Simulation summary

crystal; space group; case; method; remark; result
Zr3Te; Pm-3n; -; hybrid DFT (HSE06); -; N(E) within ~0.2 eV of EF 0.895 states/eV per atom
Hf4C2SiGe; P-6m2; -; DFT-PBEsol; -; "N(E) within ~0.2 eV of EF 0.315 states/eV per atom; G_Hill 108.9 GPa; Young's modulus (Voigt–Reuss–Hill average) 269.1 GPa; single-crystal elastic constant C11 295.9 GPa; single-crystal elastic constant C12 85.37 GPa; single-crystal elastic constant C13 116.0 GPa"
MoRh; P21/m; -; DFT-PBEsol; doubtful: it relaxed to a cell whose proportions differ from the given one's by over 8%; "N(E) within ~0.2 eV of EF 0.760 states/eV per atom; average Fermi velocity 5.126 10⁵ m/s; orientationally averaged unscreened plasma frequency 6.937 eV; ρ × λ (directional average) 6.386 10⁻¹⁶ Ω m²"
CoRhF6; R-3; -; BLYP; -; "N(E) within ~0.2 eV of EF 0.664 states/eV per atom; near-EF spin polarization -88.93 %; maximum local spin moment 2.869 μ_B"
Ru3ZnGa2; P4/mmm; -; DFT-PBEsol; -; "N(E) within ~0.2 eV of EF 1.078 states/eV per atom; G_Hill 97.03 GPa; Young's modulus (Voigt–Reuss–Hill average) 253.8 GPa; single-crystal elastic constant C11 300.3 GPa; single-crystal elastic constant C12 181.0 GPa; single-crystal elastic constant C13 180.7 GPa"
NbVPd8; Cmmm; -; hybrid DFT (HSE06); -; N(E) within ~0.2 eV of EF 0.604 states/eV per atom
BaAgBi; P-6m2; -; MS-PBEl; -; N(E) within ~0.2 eV of EF 0.083 states/eV per atom
MgY3N; Pm-3m; -; SCAN; doubtful: the average over energy may be far from the value at the Fermi level itself, and can even change the other way; N(E) within ~0.2 eV of EF 1.034 states/eV per atom
Sc4S; R-3m; -; HSEsol; -; N(E) within ~0.2 eV of EF 0.926 states/eV per atom
ZrMnGaC; P-6m2; lattice parameters set to TiMnGaC values; DFT-PBEsol; -; "N(E) within ~0.2 eV of EF 0.590 states/eV per atom; near-EF spin polarization -20.66 %; maximum local spin moment 1.043 μ_B; MAE per atom (> 0 for easy axis) -0.045 meV per atom; magnetocrystalline anisotropy energy per unit volume (positive values favor an easy axis) -0.603 MJ/m³; orbital moment of the most magnetic element 0.000 μ_B"
MgTiZr2C; P4/mmm; on the lattice of MgScZr2C; DFT (r2SCAN); -; "N(E) within ~0.2 eV of EF 0.561 states/eV per atom; orientationally averaged unscreened plasma frequency 3.345 eV; basal-plane Drude plasma energy ħω_p 3.256 eV; unscreened plasma frequency along c 3.515 eV; ρ × λ (directional average) 17.07 10⁻¹⁶ Ω m²; basal-plane resistivity scaling figure of merit (ρ0λ) 18.61 10⁻¹⁶ Ω m²"
FeNiAg2; P4mm; on the lattice of FeNiCu2; optPBE-vdW; -; "N(E) within ~0.2 eV of EF 0.639 states/eV per atom; average Fermi velocity 3.832 10⁵ m/s; near-EF spin polarization -47.26 %; maximum local spin moment 2.394 μ_B; MAE per atom (> 0 for easy axis) -0.026 meV per atom; magnetocrystalline anisotropy energy per unit volume (positive values favor an easy axis) -0.352 MJ/m³"
CoNiCu; I4mm; -; PBEsol+SOC; -; "N(E) within ~0.2 eV of EF 0.950 states/eV per atom; maximum local spin moment 1.656 μ_B; maximum absolute local orbital moment 0.081 μ_B"
RhCo2Ni; P4mm; (110) facet, 7.2-Å-thick slab; DFT-PBEsol; -; "N(E) within ~0.2 eV of EF 1.380 states/eV per atom; near-EF spin polarization -49.98 %; maximum local spin moment 1.888 μ_B"
Ba2Y2Bi2S; I4/mmm; -; HSE12s; -; N(E) within ~0.2 eV of EF 0.951 states/eV per atom
Co4HfNbSi4; Cmmm; +2.4% axial strain in the [100] direction; HSE12s; -; "N(E) within ~0.2 eV of EF 0.310 states/eV per atom; E(ε) − E(0) 8.386 meV per atom; σ_uniaxial (tensile > 0) 8.578 GPa"
Hf2ZrTaN4; P3m1; -; r²SCAN+SOC; -; N(E) within ~0.2 eV of EF 0.335 states/eV per atom
Li3Ga; Fm-3m; (110) plane strained biaxially by -3.6%, remaining dimensions unchanged; HSEsol; -; "N(E) within ~0.2 eV of EF 0.318 states/eV per atom; average Fermi velocity 9.796 10⁵ m/s; E(ε) − E(0) 9.741 meV per atom; average in-plane stress (tensile positive) -3.178 GPa"
Ni5SnSe2; I4/mmm; -; TM; -; N(E) within ~0.2 eV of EF 0.606 states/eV per atom
ZrAg5Sb; P4/mmm; -; DFT (r2SCAN); -; N(E) within ~0.2 eV of EF 0.654 states/eV per atom
TiFe4Ir; F-43m; two-up, two-down spin sequence; DFT (LDA); -; "N(E) within ~0.2 eV of EF 1.580 states/eV per atom; maximum local spin moment 1.251 μ_B; energy referenced to the calculation started from parallel spins 79.44 meV per Fe atom"
PbCdSe2; P4/mmm; lattice parameters set to PbHgSe2 values; TASK; -; N(E) within ~0.2 eV of EF 0.312 states/eV per atom
TiNb2Ru4Al; R-3m; -; optB88-vdW; -; N(E) within ~0.2 eV of EF 0.451 states/eV per atom
Ti5Ta; P-62m; +2.4% uniaxial strain along [0001]; HSE12s; -; "N(E) within ~0.2 eV of EF 1.070 states/eV per atom; E(ε) − E(0) 7.679 meV per atom; σ_uniaxial (tensile > 0) 5.799 GPa"